DFT (r2SCAN) predicts that the (100) surface of Ba2Bi2O5 (space group P21/c) (remark: with the H2O split) has an adsorption energy of H2O on a metal or metalloid ion of -1.50 eV and an adsorption energy of H2O on a metal or metalloid ion less that of NH3 of -1.01 eV.